Mo₂ReO₈ (space group No. 12) / r²SCAN+U / energy gain of the lowest magnetic state found (collinear or noncollinear) over the trial's own order 0.0 meV per magnetic atom / energy lowering due to spin noncollinearity with the structure frozen 0.0 meV per magnetic atom / energy gain of noncollinear order over the lowest collinear state 0.0 meV per magnetic atom / stabilisation energy of non-coplanar magnetic order with respect to the lowest-energy planar or collinear order 0.0 meV per magnetic atom / μ₀M (noncollinearity allowed) 0.00 T / net magnetic moment per magnetic atom with unconstrained spin directions 0.00 Bohr magnetons